DFT results

HgGa<sub>2</sub>S<sub>2</sub>Se<sub>2</sub> (space group C2, No. 5), neutral interstitial Li atom, 35-atom host supercell by LDA → computed largest energy gap near the Fermi level 1.113 eV, computed E<sub>LUMO</sub> − E<sub>HOMO</sub> 0.000 eV
film of TiB<sub>2</sub> (0001) on BaB<sub>2</sub>Se<sub>6</sub> (001) by r2SCAN+rVV10 (remark: this method failed a lab check: work of separation) → ideal work of separation (W<sub>sep</sub>) 3.21 J m-2
LaGaSe<sub>2</sub> (space group Cm, No. 8) by r2SCAN+rVV10 shifted to the HSE06 gap → computed energy difference ΔE (absorption onset minus band gap) 0.60 eV, photon energy at which the direct absorption coefficient reaches 10 μm⁻¹ 1.96 eV, direct contribution to the absorption coefficient at 589 nm 15 per μm, ideal solar cell efficiency for a 0.5 μm thick absorber with direct absorption only 16.2 %
orthorhombic AIS, interstitial H atom by r2SCAN with HSE06 band edges → (0/1+) charge transition level above the VBM 1.58 eV, donor ionization energy (0/1+) 0.02 eV
Ga<sub>4</sub>SiO<sub>8</sub> (space group C2/m, No. 12) by r²SCAN → net magnetization 0.00 Bohr magnetons per atom
FeCoAl<sub>12</sub> (space group Amm2, No. 38) by r²SCAN → total e–ph coupling constant 0.39, relative contribution of the three lowest phonon branches to λ 28 %, T<sub>c</sub> 0.21 K, T<sub>c</sub> (anisotropic) 0.25 K, McMillan T<sub>c</sub> 0.29 K, Allen–Dynes T<sub>c</sub> 0.29 K
gallium monoxide (GaO) (space group Imm2, No. 44) by r²SCAN (remark: signs depend on the cell's orientation) → ionic contribution to the electro-optic coefficient r<sub>33</sub> 1.15 pm/V, ionic contribution to the electro-optic coefficient r<sub>51</sub> 0.07 pm/V, ionic contribution to the electro-optic coefficient r<sub>13</sub> 0.07 pm/V, ionic contribution to the electro-optic coefficient r<sub>23</sub> 0.24 pm/V, ionic contribution to the electro-optic coefficient r<sub>42</sub> -0.71 pm/V
Ag<sub>2</sub>SnSeS<sub>2</sub> (space group Cmc2<sub>1</sub>, No. 36) by r2SCAN+rVV10 → mean Bader atomic volume of silver 22.7 Å3, mean Bader atomic volume of tin 20.2 Å3, mean Bader atomic volume of selenium 31.6 Å3, mean Bader atomic volume of sulfur 26.8 Å3